- sodium silver sulfide NaAgS in Pnma: HSEsol net magnetic moment μ 0.00 μB/atom
- titanium boride TiB<sub>2</sub> in P6/mmm, on the lattice of ZrB2: DFT-PBEsol (remark: without LO-TO splitting) highest optical phonon frequency at Γ 738 cm-1
- C-doped Ga<sub>32</sub>In<sub>4</sub>N<sub>36</sub>: HSE06 multiphonon capture (equal parabolas, linear coupling) plus radiative capture log10 of the capture coefficient for holes -5.48 cm³/s
- HfZr2Ti2N5 in R-3m: DFT-PBEsol formation energy per atom -1.93 eV/atom
- K2Ba2W3O12 in C2: DFT-r2SCAN net magnetic moment μ 0.00 μB/atom
- mercury cadmium fluoride HgCdF<sub>4</sub> in Pmc2<sub>1</sub>: optB86b-vdW theoretical density 8.46 g/cm³, energy above the lowest-energy combination of other phases 12 meV per atom
- lead vanadium oxide Pb<sub>3</sub>V<sub>4</sub>O<sub>13</sub> in P3: DFT-r2SCAN volume 16.0 Å³ per atom
- Br2 Cl4 Sn3 in Pnma: DFT-HSE06 calculated bandgap 3.40 eV
- WSiAs in P4/nmm: DFT-PBEsol softest optical mode frequency at q = 0 (negative if unstable) 115.0 cm-1
- Al1 C1 O1 W1 in P3m1, on the lattice of AlWCN: DFT-PBEsol calculated bandgap 0.00 eV
- platinum zinc germanide PtZnGe in F-43m: PBEsol with the coupling to phonons electronic specific heat coefficient γ 6.74 mJ/(mol K²)
- half-Heusler TiNiGe in F-43m: DFT-PBEsol elastic stiffness constant C<sub>44</sub> 99.96 GPa, Voigt-Reuss-Hill Poisson ratio ν<sub>VRH</sub> 0.262, longitudinal wave velocity of the polycrystalline aggregate 6.422 km/s, isotropic aggregate V<sub>S</sub> 3.645 km/s, Debye temperature (elastic) 494.0 K
- D022 TiAl<sub>3</sub>, at 3 GPa: DFT-PBE (remark: without LO-TO splitting) highest optical phonon frequency at Γ 357 cm-1
- rhodium palladium silicide RhPdSi in P-62m: DFT-PBEsol formation energy per atom -0.74 eV/atom
- N1 O4 P1 Sr3 in C2/m: an estimate of Eu²⁺'s light (r2SCAN+U ΔSCF and a learned potential's force constants) predicted Stokes shift ΔS for Eu²⁺ 0.28 eV, estimated spectral width of the luminescence band of divalent europium at 300 K 217 meV
- lithium gold oxide LiAu<sub>3</sub>O<sub>2</sub> in Ibam: DFT-HSE06 volume 14.6 Å³ per atom